* triclinic La11CoNiSb10Te in P1, double counting: fixed, bands: r2scan, kelvin: 600: r²SCAN+DMFT at 600 K with a fixed double counting minimum of the magnetic-ion character at the VBM and at the CBM (DMFT, 0 if gapless or if the gap is set by a wide band) 0.00 %
* rhombohedral Cu3NiCr8S16 in R3m: PBEsol+DMFT at 600 K with a fixed double counting minimum of the magnetic-ion character at the VBM and at the CBM (DMFT, 0 if gapless or if the gap is set by a wide band) 0.00 %
* cubic VW in Pm-3m, double counting: fixed, kelvin: 600: PBEsol+DMFT at 600 K with a fixed double counting minimum of the magnetic-ion character at the VBM and at the CBM (DMFT, 0 if gapless or if the gap is set by a wide band) 0.00 %
* trigonal Nb6Mn6ZnGaSi4 in P3: r²SCAN+DMFT at 600 K with a fixed double counting minimum of the magnetic-ion character at the VBM and at the CBM (DMFT, 0 if gapless or if the gap is set by a wide band) 0.00 %
* tetragonal AlTiN2 in P4/mmm: PBEsol+DMFT at 600 K minimum of the magnetic-ion character at the VBM and at the CBM (DMFT, 0 if gapless or if the gap is set by a wide band) 0.00 %
* orthorhombic HfTiN in Cmmm: PBEsol+DMFT at 600 K with a fixed double counting minimum of the magnetic-ion character at the VBM and at the CBM (DMFT, 0 if gapless or if the gap is set by a wide band) 0.00 %